Calculated properties

1. HfSSe (space group No. 164): r2SCAN+D3(BJ) lowest ω_opt(Γ) (< 0 if imaginary) 21.38 1/cm
2. Ga5N2As3 (space group R3m), on the lattice of Ga5N2P3: r2SCAN lowest ω_opt(Γ) (< 0 if imaginary) 42.65 1/cm
3. Li2O (space group Fm-3m): BEEF-vdW lowest ω_opt(Γ) (< 0 if imaginary) 448.0 1/cm
4. RbHI2 (space group I4/mcm), on the lattice of CsHI2: PBEsol+D3(BJ) lowest ω_opt(Γ) (< 0 if imaginary) 21.72 1/cm
5. AgTaHf (space group No. 129): r2SCAN lowest ω_opt(Γ) (< 0 if imaginary) 74.81 1/cm
6. SeO2 (space group P42/mbc), +0.75% shear strain between [110] and [001]: r2SCAN+D3(BJ) lowest ω_opt(Γ) (< 0 if imaginary) 47.72 1/cm
7. K4SnGeSe2Te2 (space group Pm): PBEsol lowest ω_opt(Γ) (< 0 if imaginary) 40.59 1/cm, ⟨ε∞⟩ 6.836, isotropically averaged refractive index n(λ → ∞) 2.615
8. AlGa2Ir3 (space group No. 123): r2SCAN lowest ω_opt(Γ) (< 0 if imaginary) 69.77 1/cm